DFT results

orthorhombic NaLiSnBr4 (Imma, No. 74) by r2SCAN+rVV10 => V/N 29.4 Å3/atom
monoclinic magnesium tetraphosphide (P2_1/c, No. 14) by OFR2 (remark: doubtful: it includes the strain energy of another functional's geometry) => formation enthalpy -0.35 eV/atom